At the PET-OMat-S (machine-learned potential) level, Y2Ni2Cu (space group Immm) shows a B$_{0}$ of 91 GPa. According to r²SCAN, Ti$_{8}$C (space group Fm$\bar{3}$m) has a B$_{0}$ of 117 GPa.